HfIr2Zn (Fm-3m) by DFT (r2SCAN) → cell volume V 246.5 Å³, number of atoms in the cell 16
monoclinic ScGaAl₂N₄ (C2/m, No. 12) by PET-OMat-S (machine-learned potential) → unit cell volume (16 atoms) 153.1 Å³
triclinic Ta₃Nb₅AlGaGe₂ (P1, No. 1) by DFT (r2SCAN) → cell volume (12 atoms) 203.7 Å³
orthorhombic Cs₂PdP₂ (Cmcm, No. 63) by r2SCAN+rVV10 → unit cell volume (20 atoms) 622.4 Å³